DFT results

Calculations on Si2C [I-42d] with DFT-r2SCAN yield a donor level depth EC − ED (hydrogenic model) of 40.4 meV, a hydrogenic donor radius of 15.4 Å and an effective static dielectric constant seen by a point charge of 11.4.
Calculations on LiLu2CuSe4 [P21/c] with DFT-r2SCAN yield a donor level depth EC − ED (hydrogenic model) of 98.6 meV, a hydrogenic donor radius of 5.1 Å, a hydrogenic acceptor level depth EA − EV of 58.5 meV, an acceptor Bohr radius of 8.7 Å and an effective static dielectric constant seen by a point charge of 14.2.
With r2SCAN+rVV10, we obtain for Rb2SiAs2 [Ibam] a donor level depth EC − ED (hydrogenic model) of 194.1 meV, a hydrogenic donor radius of 4.5 Å and an effective static dielectric constant seen by a point charge of 8.6.